We ran r²SCAN on the calcium magnesium cobalt hydride Ca₄Mg₄Co₃H₁₉ (R3, #146) and found that its ρ_calc is 2.57 g/cm3, its energy above the convex hull of competing phases is 12 meV per atom and its E_coh is 2.90 eV/atom.
When the lithium chromium oxide LiCrO₂ (Fd3̄m, #227) is calculated with r2SCAN+U, the ρ_calc is 4.34 g/cm3 and the energy above the convex hull of competing phases is -138 meV per atom.
We ran r²SCAN on intermetallic PdAg₂Cd (P4/mmm, #123) and found that its ρ_calc is 10.57 g/cm3, its energy above the convex hull of competing phases is 23 meV per atom, its E_coh is 2.93 eV/atom and its total DOS at the Fermi energy is 0.28 per eV per atom.
When the cesium silver nickel oxide Cs₃AgNiO₃ (I4mm, #107) is calculated with r²SCAN, the ρ_calc is 4.82 g/cm3 and the E_coh is 3.33 eV/atom.
We ran GGA-PBEsol on NaV2S4 (C2/m) and found that its ρ_calc is 3.35 g/cm3 and its total DOS at the Fermi energy is 0.57 per eV per atom.
We ran r2SCAN+rVV10 on the sodium copper indium iodide NaCu₂InI₆ (C2, #5) and found that its ρ_calc is 5.07 g/cm3, its energy above the convex hull of competing phases is 30 meV per atom and its E_coh is 2.65 eV/atom.
When Mg2NbN3 (Cmc21) is calculated with r²SCAN, the ρ_calc is 3.86 g/cm3, the energy above the convex hull of competing phases is 44 meV per atom and the E_coh is 5.23 eV/atom.
We ran GGA-PBE on the lithium yttrium antimonide Li₃Y₂Sb₃ (R3̄m, #166) and found that its ρ_calc is 5.01 g/cm3, its energy above the convex hull of competing phases is 3 meV per atom, its E_coh is 3.58 eV/atom and its total DOS at the Fermi energy is 0.097 per eV per atom.